Mg2Si2AsP3 (C2), (001) surface, top layer a half-occupied layer of As, then Mg / r²SCAN / surface relaxation Δz of the outer As atoms (relative to the slab center, outward positive): -0.32 Å
Cr3Pt12Al (P4/mmm) / PET-OMat-S (machine-learned potential) / formation energy: -0.4 eV/atom
half-Heusler TaCoSn, point defect V_Ta / r2SCAN with HSE06 band edges / number of unpaired electrons in the -1 charge state: 2 / number of unpaired electrons in the -2 charge state: 3 / number of unpaired electrons in the -3 charge state: 2
K2(SH)(SeH) (Pm) / HSE06 / calculated E_g^dir: 4.11 eV / calculated band gap with SOC: 4.02 eV
ScVTe2O8 (P2_1/c) / r2SCAN with spin–orbit coupling / SOC-induced valence-band spin splitting: 0.00 meV / valence-band spin-splitting coefficient α: 0.00 eV Å / conduction-band spin splitting: 0.00 meV / conduction-band spin-splitting coefficient α: 0.00 eV Å
a-(Al2O3)0.626(TiO2)0.228(HfO2)0.146 / r2SCAN+rVV10 (remark: a learned potential made the glass) / gravimetric density: 4.085 g/cc / Young's modulus E: 163.848 GPa / average cation coordination: 4.949 / mean bond length ⟨d⟩: 1.868 Å / E_form: -3.288 eV/atom
B2 uranium monoarsenide, point defect Pb_As, 1 in every 16 substituted / GGA-PBEsol / lattice constant a: 3.468 Å / mean dopant-site bond length (CN = 8): 3.122 Å / volumetric strain based on volume per atom: 1.539 %
MnSnGeO6 (P42nm) / r2SCAN+U and HSE06 / frequency of the highest polar LO mode: 795 cm^-1
Ba2MgIn2 (C2/m) / r²SCAN / interband imaginary permittivity ε″ at 0.5 eV: 41 / interband imaginary permittivity ε″ at 0.75 eV: 30 / interband imaginary permittivity ε″ at 1 eV: 23 / interband imaginary permittivity ε″ at 1.25 eV: 18 / interband imaginary permittivity ε″ at 1.5 eV: 18 / interband imaginary permittivity ε″ at 2 eV: 17
Rb3Ag2Br7 (I4/mmm) / r2SCAN+rVV10 / d_NN(Ag–Br): 2.66 Å / d_NN(Rb–Br): 3.38 Å
RbAgGa2Br8 (P-3) / HSE06 / calculated E_g^dir: 3.82 eV / calculated band gap with SOC: 3.72 eV
ScSnN2 (P4/mmm) / GGA-PBEsol / mean density of states in a window of roughly ±0.2 eV centred on E_F: 0.299 states/eV per atom / average electron speed at the Fermi level: 7.352 10⁵ m/s / G_Hill: 85.14 GPa / Hill-averaged Young's modulus: 218.2 GPa / stiffness matrix element C11: 328.9 GPa / stiffness matrix element C12: 91.19 GPa
Rb2KVF6 (C2/m) / r2SCAN with spin–orbit coupling / spin-only magnetisation: 0.13 T
Ca2Sn (Pnma), interstitial Ca, in the growth that favours it most / r2SCAN with HSE06 band edges (remark: further charges may be stable) / E_form at the VBM (q = +2): 1.71 eV / E_form at the VBM (q = +1): 2.07 eV / E_form at the VBM (q = 0): 2.46 eV
ordered AlSb0.25As0.75 (P-43m), point defect As_Sb, optimal growth conditions for forming the defect / r2SCAN+rVV10 with HSE06 band edges (remark: Its formation energy is below zero at every Fermi level, so either the crystal takes up this defect in bulk, or a competing phase that would limit it isn't listed) / E_form at the VBM (q = 0): -0.25 eV
Mn2BiSe (C2/m) / HSE06 / V/N: 23 Å3/atom
FrRb2Ga9 (I-4m2) / r2SCAN shifted to the HSE06 gap / calculated excess of the optical onset over the energy gap: 0.27 eV / energy at which direct absorption first reaches 10 per micrometre: 0.87 eV / absorption coefficient at 589 nm from direct transitions: 60 per μm / ideal solar cell efficiency for a 0.5 μm thick absorber with direct absorption only: 11.5 %
La2SiP (C2/m), temperature: 300 / Boltzmann equation in r2SCAN (remark: without scattering by electrons; metallic, and in good metals electrons carry most of the heat; the lattice part leaves out scattering by electrons, so may be too high) / isotropic average of the lattice thermal conductivity tensor at 300 K (Boltzmann transport, r2SCAN meta-GGA): 6.16 W/(m·K) / worst-direction phonon thermal conductivity k_ph at 300 K (Boltzmann transport, r2SCAN): 4.62 W/(m·K) / anisotropy factor κ_lat(max)/κ_lat(min) at T = 300 K from the BTE with the r2SCAN meta-GGA: 1.73
Fe2Pt (P63/mmc) / r2SCAN with spin–orbit coupling / anisotropy constant K: 5.07 MJ/m³ / magnetocrystalline energy: 0.61 meV per magnetic atom / anisotropy field: 7.2 T / κ (magnetic hardness): 1.43 / theoretical limit of the magnetic energy product (BH)_max: 623 kJ/m³ / spin-only magnetisation: 1.77 T
palmierite-type strontium orthovanadate / r2SCAN, for its lowest face / surface energy: 0.70 J/m^2 / surface IP: 6.80 eV
Cu2InAlS4 (I-4) / r²SCAN / absolute value of the nuclear quadrupole coupling constant of aluminum: 0.553 MHz / frequency of the uppermost Al NQR line: 0.166 MHz / sulfur electric field gradient (V_zz): 5.16 ×10²¹ V/m² / EFG asymmetry parameter η at the S site: 0.98 / absolute value of the nuclear quadrupole coupling constant of sulfur: 8.66 MHz / frequency of the uppermost S NQR line: 4.97 MHz
TTB-type K2CeNb5O15 / r2SCAN+U / potassium electric field gradient (V_zz): 1.63 ×10²¹ V/m² / EFG asymmetry parameter η at the K site: 0.48 / absolute value of the nuclear quadrupole coupling constant of potassium: 2.37 MHz / frequency of the uppermost K NQR line: 1.23 MHz
TmCuSn (P6_3/mmc), holes / HSE06 / 300 K Seebeck coefficient when doped to 1e+18 carriers per cubic centimeter: -2 uV/K / 300 K Seebeck coefficient when doped to 1e+19 carriers per cubic centimeter: -2 uV/K / 300 K Seebeck coefficient when doped to 1e+20 carriers per cubic centimeter: -2 uV/K / 300 K Seebeck coefficient when doped to 1e+21 carriers per cubic centimeter: -3 uV/K
BiInTe3 (P2_1/m), point defect Be_i / the study of a defect (r2SCAN+rVV10, against HSE06's band edges) / E_form (mid-gap Fermi level, growth conditions favoring the defect): 0.67 eV / interstitial formation energy at mid-gap (elemental reference): 0.00 eV